Calculations on Sc16InGe15O56 (space group R-3m) with r²SCAN yield a unit cell volume (hexagonal axes) of 2693 Å³ and a number of formula units Z of 3.

Calculations on LaCoSn5 (space group P4/mmm) with SCAN+rVV10 yield a unit cell volume of 164.6 Å³, a number of atoms in the cell of 7 and a volume per atom of 23.52 Å³.

With r²SCAN, we obtain for V2C (space group Fd-3m) a unit cell volume of 524.8 Å³ and a number of formula units Z of 16.

With r²SCAN, we obtain for AlCoNi5 (space group No. 107) a unit cell volume (14 atoms) of 152.8 Å³.

Calculations on germanium-I with LDA yield a unit cell volume (8 atoms) of 174.8 Å³.

With r²SCAN, we obtain for BHMg2Ni6 (space group No. 123) a unit cell volume of 103.5 Å³, a number of formula units Z of 1 and a volume per atom of 10.35 Å³.

With GFN1-xTB (tight binding), we obtain for diamond cubic Si (space group Fd-3m) a unit cell volume of 175.9 Å³, a number of atoms in the cell of 8 and a volume per atom of 21.98 Å³.

With r2SCAN+rVV10, we obtain for CrAsSe4 (space group C2/m) a unit cell volume of 262.6 Å³ and a number of formula units Z of 2.

Calculations on BaSr3Au4Pb4 (space group C2/m) with r²SCAN yield a unit cell volume (24 atoms) of 712.3 Å³.

With SevenNet-l3i5 (machine-learned potential), we obtain for CoCuNb (space group No. 194) (remark: doubtful: it relaxed to a cell whose proportions differ from the given one's by over 8%) a unit cell volume (6 atoms) of 82.25 Å³ and a volume per atom of 13.71 Å³.

Calculations on YCr3FeC (space group P6/mmm) with PBE yield a unit cell volume (Z = 2) of 155.8 Å³ and a volume per atom of 12.98 Å³.

With PBE, we obtain for As2ErFeNd (space group No. 12) a unit cell volume of 417.0 Å³, a number of formula units Z of 4 and a volume per atom of 20.85 Å³.

Calculations on half-Heusler CoSnTi with PBEsol yield a unit cell volume (Z = 4) of 202.6 Å³.

With r²SCAN, we obtain for CCsNO (space group No. 160) a unit cell volume (hexagonal axes, 12 atoms) of 326.0 Å³ and a volume per atom of 27.17 Å³.

Calculations on CdInSbSe (space group No. 160) with PET-OMat-S (machine-learned potential) yield a unit cell volume (hexagonal axes) of 401.4 Å³ and a number of atoms in the cell of 12.

With r²SCAN, we obtain for Ag3Al6Zn (space group No. 164) a unit cell volume of 162.2 Å³ and a number of formula units Z of 1.

Calculations on Ag2Se2SiTe2Zn (space group No. 5) with r²SCAN yield a unit cell volume of 429.8 Å³ and a number of formula units Z of 2.

Calculations on YSc5C2 (space group C2/m) with PBEsol (remark: doubtful: it relaxed to a cell whose proportions differ from the given one's by over 8%) yield a unit cell volume (16 atoms) of 315.1 Å³ and a volume per atom of 19.69 Å³.

Calculations on W5Ru3 (space group Cmmm) with SCAN yield a unit cell volume of 235.5 Å³, a number of atoms in the cell of 16 and a volume per atom of 14.72 Å³.

With RPBE, we obtain for FeGe2 (space group I4/mcm) a unit cell volume (12 atoms) of 177.5 Å³.

With rev-vdW-DF2, we obtain for Re2S6W (space group No. 187) a unit cell volume of 162.0 Å³, a number of atoms in the cell of 9 and a volume per atom of 18.00 Å³.

With PET-MAD-S 1.6 (machine-learned potential), we obtain for Ag2Ga (space group No. 10) a unit cell volume of 102.2 Å³ and a number of formula units Z of 2.

Calculations on orthorhombic platinum silicide (space group No. 62) with r²SCAN yield a unit cell volume of 120.7 Å³ and a number of formula units Z of 4.

Calculations on Ba2Bi2Mn2O (space group No. 194) with PET-OMat-S (machine-learned potential) (remark: not the ground state) yield a unit cell volume (Z = 2) of 427.7 Å³ and a volume per atom of 30.55 Å³.